DFT results

compound & space group & method & incompressibility [GPa] \\
\hline
Mn2O4H & C2/m & r2SCAN+U & 136 \\
AlB2As3 & I-4m2 & DFT-PBE & 99 \\